B₂NAs (P4̄m2, #115), +2% biaxial strain in the (100) plane | DFT-PBE | strain energy E_s: 11.51 meV/atom | average in-plane stress (σ_xx + σ_yy)/2 (tensile > 0): 9.229 GPa
In₂GaAsSb₂ (Pmn2₁, #31), -1.2% uniaxial strain along [100] | PET-OMat-S (machine-learned potential) | strain energy E_s: 0.796 meV/atom | uniaxial normal stress (compression negative): -0.684 GPa
Sn₃Ge₄C (P3m1, #156), -0.75% biaxial strain in the (10-10) plane | DFT-PBE | strain energy E_s: 1.290 meV/atom | average in-plane stress (σ_xx + σ_yy)/2 (tensile > 0): -0.982 GPa
sodium hexafluorophosphate (Fm3̄m, #225), +4.5% biaxial strain in the (001) plane, other dimensions held | vdW-DF-C09 | strain energy E_s: 14.06 meV/atom | average in-plane stress (σ_xx + σ_yy)/2 (tensile > 0): 2.962 GPa